DFT results

* Mg<sub>2</sub>Sr<sub>2</sub>Ge<sub>3</sub> (Cmcm): r²SCAN magnetic moment 0.00 μB per formula unit
* NpCs<sub>3</sub>Cl<sub>8</sub> (Cc): r2SCAN+U magnetic moment 2.00 μB per formula unit
* Ga2N (C2221): r²SCAN total spin moment per formula unit 0.00 μB
* Li<sub>5</sub>H<sub>4</sub>F (R3m): r²SCAN net magnetic moment 0.00 μB/formula unit